Bi2InSe4Cl (space group C2/m) was studied in r2SCAN+rVV10, where its ΔE_f equals -0.66 eV/atom.